Computed values

Sr₂CuO₄ [I4/mmm, no. 139] by DFT-r2SCAN → average QTAIM charge of Sr 1.60 e, average QTAIM charge of Cu 1.44 e, average QTAIM charge of O -1.16 e
Zr₂CoPt₃Si₄ [P-4m2, no. 115] by DFT-r2SCAN → average QTAIM charge of Zr 1.74 e, average QTAIM charge of Co -0.22 e, average QTAIM charge of Pt -2.20 e, average QTAIM charge of Si 0.83 e
LiPt2 [Fd-3m] by DFT-r2SCAN → average QTAIM charge of Li 0.90 e, average QTAIM charge of Pt -0.45 e
MoP2O7 [P21] by r2SCAN+U → average QTAIM charge of Mo 2.55 e, average QTAIM charge of P 3.90 e, average QTAIM charge of O -1.48 e
SrCaSi [P-62m, no. 189] by DFT-r2SCAN → average QTAIM charge of Sr 1.30 e, average QTAIM charge of Ca 1.28 e, average QTAIM charge of Si -2.58 e
C₁₃H₁₂F₃IN₂ [P-1, no. 2] by r2SCAN+rVV10 → average QTAIM charge of C 0.29 e, average QTAIM charge of H 0.06 e, average QTAIM charge of N -1.30 e, average QTAIM charge of I 0.24 e, average QTAIM charge of F -0.68 e
La₃AlSn [C2/m, no. 12] by DFT-r2SCAN → average QTAIM charge of La 1.01 e, average QTAIM charge of Al -1.22 e, average QTAIM charge of Sn -1.81 e
InMoO₄ [P-3m1, no. 164] by r2SCAN+U → average QTAIM charge of In 1.54 e, average QTAIM charge of Mo 2.78 e, average QTAIM charge of O -1.08 e
LaMoON₂ [P2₁/c, no. 14] by DFT-r2SCAN → average QTAIM charge of La 2.04 e, average QTAIM charge of Mo 2.22 e, average QTAIM charge of O -1.33 e, average QTAIM charge of N -1.46 e
mercuric molybdate [C2/c, no. 15] by DFT-r2SCAN → average QTAIM charge of Hg 1.18 e, average QTAIM charge of Mo 2.79 e, average QTAIM charge of O -0.99 e
Tl₃Bi₂I₉ [P2₁/c, no. 14] by r2SCAN+rVV10 → average QTAIM charge of Tl 0.62 e, average QTAIM charge of Bi 1.17 e, average QTAIM charge of I -0.47 e
Ni₂HfGe [Cmcm, no. 63] by DFT-r2SCAN → average QTAIM charge of Ni -0.58 e, average QTAIM charge of Hf 1.70 e, average QTAIM charge of Ge -0.53 e
La₄ScZn₅ [P4/mmm, no. 123] by DFT-r2SCAN → average QTAIM charge of La 1.08 e, average QTAIM charge of Sc 1.40 e, average QTAIM charge of Zn -1.15 e
Ag2Si2O5 [Pbcn] by DFT-r2SCAN → average QTAIM charge of Ag 0.65 e, average QTAIM charge of Si 3.34 e, average QTAIM charge of O -1.60 e
MgIr4Sn6 [I-42m] by DFT-r2SCAN → average QTAIM charge of Mg 1.60 e, average QTAIM charge of Ir -1.31 e, average QTAIM charge of Sn 0.61 e
K₂PbHgF₆ [P4mm, no. 99] by DFT-r2SCAN → average QTAIM charge of K 0.91 e, average QTAIM charge of Pb 1.58 e, average QTAIM charge of Hg 1.30 e, average QTAIM charge of F -0.78 e
LiLa₂WO₆ [P2₁/c, no. 14] by r2SCAN+U → average QTAIM charge of Li 0.91 e, average QTAIM charge of La 2.16 e, average QTAIM charge of W 2.80 e, average QTAIM charge of O -1.34 e
Na₆O(AsO₄)Br [F-43m, no. 216] by DFT-r2SCAN → average QTAIM charge of Na 0.86 e, average QTAIM charge of As 2.77 e, average QTAIM charge of O -1.41 e, average QTAIM charge of Br -0.90 e
W3MoS8 [P-6m2] by r2SCAN+rVV10 → average QTAIM charge of W 1.45 e, average QTAIM charge of Mo 1.31 e, average QTAIM charge of S -0.71 e
C14H11ClN2O [P-1] by r2SCAN+rVV10 → average QTAIM charge of C 0.14 e, average QTAIM charge of H 0.19 e, average QTAIM charge of O -1.18 e, average QTAIM charge of N -1.30 e, average QTAIM charge of Cl -0.26 e
Zr₇Co₂Se₂ [Imm2, no. 44] by DFT-r2SCAN → average QTAIM charge of Zr 1.07 e, average QTAIM charge of Co -2.22 e, average QTAIM charge of Se -1.53 e
Zr₅Co₄ [C2/m, no. 12] by DFT-r2SCAN → average QTAIM charge of Zr 1.23 e, average QTAIM charge of Co -1.54 e
TiV₇O₁₂ [P1, no. 1] by r2SCAN+U → average QTAIM charge of Ti 2.34 e, average QTAIM charge of V 1.89 e, average QTAIM charge of O -1.30 e
K₃Bi₃UTe₈ [R-3m, no. 166] by r2SCAN+rVV10 → average QTAIM charge of K 0.80 e, average QTAIM charge of Bi 0.90 e, average QTAIM charge of U 1.80 e, average QTAIM charge of Te -0.86 e
Tl₄Cd₃F₁₀ [I4/mmm, no. 139] by DFT-r2SCAN → average QTAIM charge of Tl 0.88 e, average QTAIM charge of Cd 1.49 e, average QTAIM charge of F -0.80 e
Zr₂Ru₃Ga₂ [C2/m, no. 12] by DFT-r2SCAN → average QTAIM charge of Zr 1.59 e, average QTAIM charge of Ru -1.09 e, average QTAIM charge of Ga 0.04 e
YAu3 [Pm-3n] by DFT-r2SCAN → average QTAIM charge of Y 1.84 e, average QTAIM charge of Au -0.61 e
Hf₂ZrZn [P2/m, no. 10] by DFT-r2SCAN → average QTAIM charge of Hf 0.05 e, average QTAIM charge of Zr 0.96 e, average QTAIM charge of Zn -1.05 e
NbPd₅As [P4/mmm, no. 123] by DFT-r2SCAN → average QTAIM charge of Nb 1.50 e, average QTAIM charge of Pd -0.31 e, average QTAIM charge of As 0.04 e
Pd₆Ag₃Sb [P2₁/m, no. 11] by DFT-r2SCAN → average QTAIM charge of Pd -0.17 e, average QTAIM charge of Ag 0.11 e, average QTAIM charge of Sb 0.70 e
VZn [P21/m] by DFT-r2SCAN → average QTAIM charge of V 0.35 e, average QTAIM charge of Zn -0.35 e
Rb₃CeY₂S₆ [C2/m, no. 12] by r2SCAN+rVV10 → average QTAIM charge of Rb 0.80 e, average QTAIM charge of Ce 1.88 e, average QTAIM charge of Y 2.04 e, average QTAIM charge of S -1.39 e